| crystal | space group | theory | ΔE_hull [meV/atom] | cohesive energy (E_coh) [eV atom⁻¹] | Fermi-level density of states [per eV per atom] | bare electronic specific heat coefficient γ [mJ/(mol K²)] | D_calc [g/cc] | formation energy with SOC [eV atom⁻¹] |
|---|---|---|---|---|---|---|---|---|
| AuH₃I₃S | Pc | r2SCAN+rVV10 | 0.0 | 2.39 | 0.07 | 1.28 | 5.16 | -0.098 |